First-principles data

| crystal | space group | system | theory | remark | result |
|---|---|---|---|---|---|
| LiTeO3F | C2/m | - | r²SCAN+D3(BJ) | - | frequency of the lowest Γ-point optical mode (negative values denote imaginary frequencies) 52.89 cm⁻¹ |
| Ca8Pd2Pt | Cm, No. 8 | - | r2SCAN meta-GGA | - | E_f -0.47 eV atom⁻¹ |
| orthorhombic GeSe | - | - | r²SCAN+rVV10 | - | G-modulus 29 GPa; Young modulus 69 GPa |
| Cu2InBTe2Se2 | P1, No. 1 | - | r2SCAN meta-GGA | - | direction-averaged hole mass mh (harmonic mean) 0.245 m0; highest Gamma-point phonon wavenumber of the calculated cell 508.6 cm⁻¹; energy of mixing ΔE_mix (reference states: Cu2InBSe4 and Cu2InBTe4, both in space group I-4) 14.77 meV per atom |
| Ca4Nb2O9 | P21/c | La on Ca's site, site 4e at 0.29 0.5 0.77 | r²SCAN with HSE06 band edges | further charges may be stable | zero-phonon line energy E_ZPL for capture of a hole by the defect with charge 0 4.32 eV; relaxation energy for hole capture in charge state 0 0.84 eV; mean phonon energy of the q → q + 1 hole-capture transition with q = 0 80 meV; lower bound on the Huang–Rhys factor S for hole capture in charge state 0 10.6; classical activation barrier to radiationless hole capture at a centre of charge 0 3.59 eV; peak photon energy emitted if hole capture by the 0 charge state is radiative 3.48 eV |
| RbTlI2 | R-3m, No. 166 | Cd dopant on a Tl site (CdTl), on 1 of 7 sublattice sites | DFT (PBEsol) | - | net μ_spin per cell 1 μB; largest local spin magnetic moment μ_spin 0.474 μB |
| P9Se4S2 | P-1, No. 2 | - | PET-OMAD-S (machine-learned potential) | without LO-TO splitting | highest Γ-point phonon frequency 493 cm⁻¹ |
| Cu2HgPbS4 | I-42m, No. 121 | at p = 2 GPa | DFT (PBEsol) | - | average DOS within approximately ±0.2 eV of the Fermi level 0.263 states/eV per atom |
| Ga6Te5Se | Cm, No. 8 | - | MACE-MPA-0+D3(BJ) (machine-learned potential) | - | E_f -0.36 eV atom⁻¹ |
| PbBi2Fe2TiO9 | Cmm2, No. 35 | - | r²SCAN+U shifted to the HSE06 gap | - | static refractive index n(0) 2.35; high-frequency relative permittivity 5.52; real refractive index (589 nm) 2.45; optical anisotropy Δn in the long-wavelength limit 0.022; birefringence at 589 nm 0.025; Abbe number Vd 17 |
| TiP4 | C2/m | on the lattice of VP4 | DFT (PBEsol) | - | λep 0.319; electronic MFP λe (T = 300 K) 10.14 nm |
| SrCuBiSe3 | P21/m, No. 11 | - | HISS+SOC | - | calculated Eg^dir 1.154 eV |
| ottemannite Sn2S3 | Pnma, No. 62 | - | evGW0 from r²SCAN | - | smallest direct gap from eigenvalue self-consistent GW0 1.66 eV |
| PbN2Cl2 | C2/m, No. 12 | - | r²SCAN+rVV10 | - | E_f -0.83 eV atom⁻¹ |
| In2PSb | P3m1 | - | r2SCAN meta-GGA | - | arithmetic mean of the Voigt and Reuss shear moduli 25.23 GPa; aggregate Young's modulus Y (VRH) 65.23 GPa; C11 87.03 GPa; C12 38.35 GPa; C13 28.29 GPa; C33 108.2 GPa |
| SrPtCu4 | P-6m2, No. 187 | - | DFT (PBEsol) | - | lattice constant a 5.190 angstrom; c-axis lattice parameter 4.083 angstrom |
| La2MnPd3Sb4 | P-4m2, No. 115 | - | r2SCAN meta-GGA | - | volume per atom 23.2 Å³ per atom |
| glassy La2O3-ZrO2 (29.1 mol% ZrO2, balance La2O3) | - | - | r²SCAN+rVV10 | a learned potential made the glass | harmonic heat capacity at 500 K 0.386 kJ/(kg K); harmonic heat capacity at 600 K 0.394 kJ/(kg K) |
| La2OS2 | P21/c, No. 14 | electrons in the conduction band | HSE06 + SOC | - | thermoelectric power (TEP) at 600 K with doping of 1e+18 per cubic centimetre -729 uV/K; thermoelectric power (TEP) at 600 K with doping of 1e+19 per cubic centimetre -531 uV/K; thermoelectric power (TEP) at 600 K with doping of 1e+20 per cubic centimetre -334 uV/K; thermoelectric power (TEP) at 600 K with doping of 1e+21 per cubic centimetre -146 uV/K |
| W(110) on Ta2C(0001) (anti-CdI2 structure) | - | - | r²SCAN+rVV10 | - | W_sep 5.92 J/m^2; Wad (capped at 2γ_metal) 5.92 J/m^2; wetting angle 59 degrees; interface spacing 2.41 angstrom |
| V2O3F | Amm2, No. 38 | - | HSE06 hybrid DFT | - | maximum absolute site-projected moment within V spheres 1.50 μB |
| Cu2BeSiS4 | I-42m | - | r²SCAN shifted to the HSE06 gap | - | static refractive index n(0) 2.49; high-frequency relative permittivity 6.18; real refractive index (589 nm) 2.61; optical anisotropy Δn in the long-wavelength limit 0.114; birefringence at 589 nm 0.138; Abbe number Vd 15 |
| ZnAl2SiAs4 | I-42m, No. 121 | temperature: 300 | Boltzmann equation in the hybrid HSE06 | - | direction-averaged lattice thermal conductivity κ_lat at 300 K from the HSE06 phonon BTE 30.03 W/m-K; HSE06-BTE phonon thermal conductivity at 300 K, minimised over all directions 29.98 W/m-K; ratio of κL along the most conductive direction to that along the least conductive at 300 K (Boltzmann transport, HSE06) 1.00; average phonon linewidth-to-frequency ratio at 300 K from the Boltzmann transport equation with HSE06 0.42 %; wave-like tunneling fraction of κL at 300 K from the Boltzmann transport equation with HSE06 0.41 % |
| BaAgSbSe3 | P21/m | (001) surface, 9.0 Å film | HSE06 hybrid DFT | doubtful: it includes the strain energy of another functional's geometry | E_surf 0.26 J/m^2 |